First-principles data

Task: estimate the r²SCAN result for rhombohedral Ba3Sc4O9 in R-3m (remark: has imaginary modes).
Answer: most imaginary phonon frequency -87 cm-1 and ω_max 728 cm-1

Q: What does HSE06 give for tetragonal Zr6C2N(100) surface in P4_2/mnm (10.8-Å-thick slab)?
A: The electronic DOS in a window of about ±0.2 eV centered on the Fermi energy is 0.445 states/eV per atom.

Q: What does r²SCAN give for YAgAl in Pnma?
A: The mean atomic volume is 21 Å³ per atom.

Task: estimate the r²SCAN+U+rVV10 result for O1-CoO2 in P-3m1 (at 300 K).
Answer: cubic-to-harmonic force ratio in percent at classical thermal displacements 12, percentage contribution of four-phonon processes to the scattering of heat-carrying phonons 5 and percentage of lattice thermal conductivity from wave-like tunnelling 0.00

Task: estimate the HSE06 result for MgCdSe2 in Cm.
Answer: computed min. direct gap 2.48 eV and computed band-gap energy (incl. SOC) 2.38 eV

Q: What does r²SCAN give for Ga2S3 in Fddd?
A: The lowest ω_opt(Γ) (< 0 if imaginary) is -69.60 cm-1.

Q: What does PBEsol give for tetragonal ScGaAlN3 in I4mm?
A: The formation energy is -1.1 eV atom⁻¹.

Task: estimate the r²SCAN+U shifted to the HSE06 gap result for Ni2MnV3(PO4)6 in P1.
Answer: computed blueshift of the absorption onset from the bandgap 0.01 eV, direct absorption edge (α = 10 μm⁻¹) 1.65 eV, absorption coefficient at 589 nm from direct transitions 5.0 per μm and ideal solar cell efficiency for a 0.5 μm thick absorber with direct absorption only 24.9 %

Task: estimate the r²SCAN result for Al on Zn's site next to Sn on Ga's site in InGaZnO4 in P2/m (an ordered alloy).
Answer: complex binding energy ((Al_{Zn}–Sn_{Ga})²⁺ formed from Al_{Zn}⁺ + Sn_{Ga}⁺, positive if bound) -0.33 eV

Q: What does r²SCAN give for monoclinic La2PdGe in P2_1/m?
A: The computed band gap E_g is 0.0 eV.

Task: estimate the PBEsol result for rhombohedral Mg2CdZnO4 in R-3m (remark: doubtful).
Answer: reciprocal of the direction-averaged inverse hole effective mass 1.073 m₀

Q: What does r²SCAN give for tetragonal Ta4NiP in I422 (substrate: quartz(0001))?
A: The strain at the best simple match to quartz(0001) is 1.5 % and the smallest cell that fits quartz(0001) within 2% is 21 Å².

Q: What does HSE06 give for monoclinic NaTcO(AsO4) in C2/c?
A: The computed min. direct gap is 2.63 eV.

Task: estimate the r²SCAN+rVV10 shifted to the HSE06 gap result for BiCdSe2Br in C2/m.
Answer: long-wavelength refractive index 3.01, electronic contribution to the dielectric constant 9.04, index of refraction n for 589 nm light 3.47, birefringence in the long-wavelength limit 0.366, birefringence value (Δn) at λ = 589 nm 0.588 and direct absorption edge (α = 1 μm⁻¹) 2.53 eV

Q: What does r²SCAN give for tetragonal CoPt2(110) surface in I4/mmm (9.6-Å-thick slab)?
A: The work function is 5.2 eV.

Task: estimate the r²SCAN result for monoclinic AgZn3(CO3)4 in C2 (remark: may be too low, without LO-TO splitting).
Answer: ω_max 1581 cm-1